Calculated properties

15R-SiC [R3m], -0.8% biaxial strain in the (11-20) plane by HSE -> lattice strain perpendicular to the (112̄0) planes 0.278 %
MgHgZnSe₃ [P3m1, trigonal], -1% biaxial strain in the (11-20) plane by HSE -> lattice strain perpendicular to the (112̄0) planes 0.920 %